At the r2SCAN with HSE06 band edges level, Mg on Ga's site in GaAl3O6 in P-1 (remark: further charges may be stable) shows a luminescence band width at 300 K for capture of an electron by the defect with charge 0 of 0.77 eV.

According to r2SCAN with HSE06 band edges, Pb on Ti's site in PbTi3O7 in P21/m (site 2e at 0.55 0.25 0.9) (remark: further charges may be stable) has a ZPL energy for hole capture by the -2 charge state of 2.02 eV, a Franck–Condon shift for hole capture at charge -2 of 0.88 eV, an average phonon energy ⟨ħω⟩ for hole trapping at a defect of charge -2 of 57 meV, a crossing-point barrier for nonradiative multiphonon hole capture by the center in charge state -2 of 0.36 eV, a PL peak position for radiative hole capture by the -2 charge state of 1.13 eV and a luminescence band width at 300 K for capture of a hole by the defect with charge -2 of 0.59 eV.

According to r2SCAN, DyP in Fm-3m has an incompressibility of 92 GPa.

According to r2SCAN, Hf4IrAs in P4/mcc has a bare intraband plasma frequency ħω_p of 2.80 eV, a smallest principal Drude plasma energy ħω_p of 2.12 eV, a lowest plasmon energy of 16.33 eV, a −ε_1/ε_2 at 633 nm of 0.07, a solar absorptance of an opaque sample of 44 % and a luminous transmittance of a 10 nm thick film of 28 %.